Simulation summary

At the PBEsol level, Y2AuGa3 [P3m1] shows a formation energy of -0.79 eV per atom.
According to r2SCAN, TmPdAs (thulium palladium arsenide) [Pnma] has a formation energy of -1.31 eV per atom.
At the PBEsol level, SrAuP [I-4m2] shows a formation energy of -0.87 eV per atom.
At the r2SCAN level, CuMg₃O₄ (copper magnesium oxide) [I4/mcm] shows a formation energy of -2.40 eV per atom.
According to r2SCAN, TiIrPdAl intermetallic [F4̄3m] has a formation energy of -0.91 eV per atom.
At the HSE06 level, BaCaMg₄As₄ (barium calcium magnesium arsenide) [Cmme] shows a formation energy of -0.97 eV per atom.
At the r2SCAN+rVV10 level, Cu3Mg3HgSbO8 [R-3m] shows a formation energy of -1.75 eV per atom.
At the r2SCAN level, Au₂Zn₄Sn intermetallic [P4₂/mnm] shows a formation energy of -0.07 eV per atom.
According to r2SCAN+U, CuPt₃O₆ (copper platinum oxide) [Cmmm] has a formation energy of -0.74 eV per atom.
At the HSE06 level, Zn₂Cd₃Se₂Te₃ [Imm2] shows a formation energy of -0.66 eV per atom.
At the SevenNet-l3i5 (machine-learned potential) level, TaNbO₅ (tantalum niobium oxide) [P2₁/m] shows a formation energy of -2.68 eV per atom.
According to r2SCAN+U, LaVO₃ (lanthanum vanadium oxide) [Imma] has a formation energy of -3.26 eV per atom.
According to r2SCAN+U, Ca2Cu6Pt7AuO24 [P-1] has a formation energy of -0.96 eV per atom.
At the r2SCAN level, Zr₂RuPtSb₂ (zirconium ruthenium platinum antimonide) [I4̄2d] shows a formation energy of -1.03 eV per atom.
According to r2SCAN, La2Ir3GaSi4 [P-4m2] has a formation energy of -0.93 eV per atom.
At the r2SCAN+D3(BJ)-ATM level, Sr2ScBiO6 [P21/c] shows a formation energy of -2.73 eV per atom.